compound, space group, system, method, remark, result
Ca2PtGeP4, P1, -, r2SCAN, -, ρ 4.63 g/cm³; E_compound − E_competing phases 201 meV atom⁻¹; cohesive energy 4.16 eV atom⁻¹; total density of states (TDOS) at EF 0.25 per eV per atom
PdS (palladium(II) sulfide), P-3m1, "As_{S} center, 1-in-18 doping, with +2% equibiaxial strain parallel to (0001)", PET-MAD-S 1.6 (machine-learned potential), -, ΔE_sub -0.26 eV
C4H14Na2O9S4, Pc, -, r2SCAN+rVV10 shifted to the HSE06 gap, -, direct absorption onset at α = 1 μm⁻¹ 5.36 eV; calculated optical absorption onset relative to Eg 0.01 eV; direct absorption onset at α = 10 μm⁻¹ 6.59 eV; 589 nm absorption coefficient due to k-conserving transitions 0.00 per μm; ideal solar cell efficiency for a 0.5 μm thick absorber with direct absorption only 0.0 %
In0.945Sb0.055P, F-43m, random alloy, r2SCAN+rVV10, -, average volume per atom 25.6 Å3/atom
Sr2Ga7Ge, P-4m2, -, r2SCAN+rVV10, -, average volume per atom 20.9 Å3/atom
Gd2MoO3(SeO3)3, P-1, -, r2SCAN, -, √⟨u²⟩ per Cartesian component for Gd at 0 K 0.032 angstrom; √⟨u²⟩ per Cartesian component for Mo at 0 K 0.033 angstrom; √⟨u²⟩ per Cartesian component for Se at 0 K 0.036 angstrom; √⟨u²⟩ per Cartesian component for O at 0 K 0.059 angstrom
DyCuOSe(1 0 2) surface, P4/nmm, -, r2SCAN, 4f levels left out, surface ionization potential 3.97 eV
Li2Ni3AsO8, R-3, at T = 300 K, r2SCAN+U, -, third-order force as a percentage of the second-order force for classical thermal displacements 14; 4ph percentage of the scattering rate of heat-carrying modes 2; percentage contribution of tunneling to thermal conductivity 2
Ca2MgRhO6, P21/c, -, r2SCAN, -, avg. spin mag. moment per Rh (own + induced) 2.86 μ_B
m-zirconium dioxide, -, Nb_{Zr} center, HSE06, -, net spin moment at charge +1 0 μ_B; net spin moment at charge 0 1 μ_B; net spin moment at charge -1 2 μ_B
modderite (cobalt arsenide), -, -, r2SCAN, -, Co atomic magnetic moment μ(Co) 0.38 μ_B
CuCd2GaTe4, I-42m, -, HSE06 + spin-orbit coupling, -, intrinsic Saa(600 K) -600 μV/K; intrinsic Saa(900 K) -390 μV/K; intrinsic Seebeck coefficient along the c axis at 600 K -549 μV/K; intrinsic Seebeck coefficient along the c axis at 900 K -306 μV/K
RbLiLa2Se4, Cmcm, -, r2SCAN + spin-orbit coupling, -, valence-band spin splitting Δv 0.00 meV; k-linear spin-splitting coefficient of the valence band 0.00 eV Å; spin splitting ΔCB 0.00 meV; spin-splitting coefficient αCB 0.00 eV Å
Sc3In3HfSe8, R-3m, -, r2SCAN+rVV10, "may be too low, without LO-TO splitting", frequency of the highest phonon mode 291 cm^-1
Gd2Cr2C3, C2/m, -, r2SCAN, -, nearest-neighbour bond length d(Cr–C) 1.88 angstrom; nearest-neighbour bond length d(Gd–C) 2.51 angstrom
HfSn3S5Se3, Pm, -, optB88-vdW, -, calculated largest Eg near the Fermi energy 0.323 eV; calculated highest occupied to lowest unoccupied eigenvalue gap 0.323 eV
Y2Ni3B6, Cmmm, -, r2SCAN, -, "ħω_p (intraband, unscreened) 3.26 eV; minimum Drude plasma frequency over polarization directions 2.73 eV; lowest-energy plasmon 18.21 eV; plasmonic FOM (−Re ε/Im ε) at 633 nm 0.26; solar absorptivity of the opaque material 43 %; visible transmittance T_vis at a film thickness of 10 nm 29 %"
La3YO, Pm-3m, at 0.5 GPa, r2SCAN, -, DOS near EF (about ±0.2 eV) 0.788 states/eV per atom
zinc-blende InP, F-43m, S on P's site next to interstitial H, HSE06, -, Eb (positive = bound) for EF at the VBM -0.41 eV; Eb (positive = bound) for EF at midgap -0.41 eV; Eb (positive = bound) for EF at the CBM 0.58 eV; Eb (positive = bound) for neutral pair from neutral constituents 0.63 eV
CsCdAuS2, Cmme, valence-band holes, r2SCAN + spin-orbit coupling, -, Seebeck coefficient S at T = 600 K and doping concentration 1e+18 cm⁻³ 679 μV/K; Seebeck coefficient S at T = 600 K and doping concentration 1e+19 cm⁻³ 481 μV/K; Seebeck coefficient S at T = 600 K and doping concentration 1e+20 cm⁻³ 291 μV/K; Seebeck coefficient S at T = 600 K and doping concentration 1e+21 cm⁻³ 124 μV/K
Mg3V2O8 (magnesium orthovanadate), R-3m, "F_{O} center, Wyckoff position 18h (0.15, 0.85, 0.58)", r2SCAN with HSE06 band edges, -, ZPL energy for hole capture by the 0 charge state 3.06 eV; reorganization energy for hole capture by the q = 0 defect 1.16 eV; avg. phonon energy (h⁺ capture at q = 0) 74 meV; lower bound on the electron–phonon coupling strength (Huang–Rhys S) for hole capture at defect charge 0 15.6; classical barrier for nonradiative hole capture in charge state 0 0.77 eV; emission peak energy for radiative hole capture in charge state 0 1.90 eV
Au3In3S3Te2Se, Cm, -, PBEsol, -, a 7.503 angstrom; lattice parameter b 12.98 angstrom; c-axis lattice parameter 7.231 angstrom; ρ 6.836 g/cm³; average nearest-neighbor distance ⟨dNN⟩ 2.560 angstrom; angle between the a and c axes of the conventional cell 109.5 °
CuGeAsS, R3m, "Si_{Ge} center, 1/13 substitution", r2SCAN, -, "a 3.838 angstrom; c-axis lattice parameter 18.79 angstrom; doped-site bond distance d_avg, averaged over the 4 nearest neighbours 2.330 angstrom; ΔV_atom/V_atom -0.386 %"
defect chalcopyrite cadmium thioaluminate, -, -, r2SCAN, -, high-frequency relative permittivity 4.65; phonon contribution to the static permittivity 2.97; index of refraction (n) 2.16; birefringence Δn 0.029; reflectivity below the band gap 0.134; αel 20.9 Å³ per formula unit
MgZn3S3Se, Amm2, "biaxially strained by -3% in the (001) plane, cell otherwise fixed", LDA, -, calculated Eg 1.90 eV
C22H30O4S2Si2, P-1, -, r2SCAN+rVV10, -, shear modulus of elasticity 5.2 GPa; modulus of elasticity 13.6 GPa; ν 0.31; ρ 1.35 g/cm³; bulk modulus −V(∂P/∂V) 9.7 GPa; universal anisotropy index (5G_V/GR + KV/KR − 6) 2.6
MgIrAs, P-62m, -, r2SCAN, -, avg. Im ε_inter for λ from 800 to 2500 nm 11
BaYO(BO3), P-6m2, -, r2SCAN, -, average volume per atom 14.3 Å3/atom
Li2Mn3O7, P-1, -, r2SCAN+U shifted to the HSE06 gap, -, direct absorption onset at α = 1 μm⁻¹ 3.60 eV; calculated optical absorption onset relative to Eg 0.16 eV; direct absorption onset at α = 10 μm⁻¹ 4.15 eV; 589 nm absorption coefficient due to k-conserving transitions 0.00 per μm; ideal solar cell efficiency for a 0.5 μm thick absorber with direct absorption only 0.8 %
Au8In2Al, Immm, -, r2SCAN, -, density of states at the Fermi level with spin-orbit coupling 0.27 per eV per atom
CsRb2Ga3F12, R-3m, -, r2SCAN, -, energy separation ΔE to the next valence band 0.00 eV
(O2)RuF5, Immm, -, r2SCAN+rVV10, -, DOS at the Fermi level 0.34 per eV per atom